Calculated properties

compound	space group	functional	result
Ca5YSe6	C2/m	r²SCAN+rVV10	worst-axis ρ_0λ 40.5 ×10⁻¹⁶ Ω m²
orthorhombic Ba1 Ga1 Zn2	Amm2, No. 38	r²SCAN	worst-axis ρ_0λ 27.7 ×10⁻¹⁶ Ω m²
orthorhombic Rh1 Sr2 Zn1	Amm2, No. 38	r²SCAN	worst-axis ρ_0λ 41.0 ×10⁻¹⁶ Ω m²
mäkinenite (NiSe)	-	r²SCAN	worst-axis ρ_0λ 80.6 ×10⁻¹⁶ Ω m²
rhombohedral Cr3 Ga1 Ta2	R3̄m, No. 166	r²SCAN	worst-axis ρ_0λ 12.4 ×10⁻¹⁶ Ω m²
monoclinic Co1 La1 Mn1 O7 Sr2	Cm, No. 8	r²SCAN+U	worst-axis ρ_0λ 715 ×10⁻¹⁶ Ω m²; transport spin polarization 100 %
Nb4AlC2	Cmcm	r²SCAN	worst-axis ρ_0λ 30.7 ×10⁻¹⁶ Ω m²
Ca6Rh2Pd	Immm	r²SCAN	worst-axis ρ_0λ 33.6 ×10⁻¹⁶ Ω m²; transport spin polarization 10 %
Ti5Ta4Nb2	P-1	r²SCAN	worst-axis ρ_0λ 11.4 ×10⁻¹⁶ Ω m²; transport spin polarization -3 %
hexagonal Fe12 P7 U2	P6̄, No. 174	r²SCAN	worst-axis ρ_0λ 188 ×10⁻¹⁶ Ω m²; transport spin polarization 28 %
orthorhombic Ir1 Si1 Tb1	Pnma, No. 62	r²SCAN	worst-axis ρ_0λ 31.6 ×10⁻¹⁶ Ω m²
BaMg4Ga	Pmma	r²SCAN	worst-axis ρ_0λ 53.1 ×10⁻¹⁶ Ω m²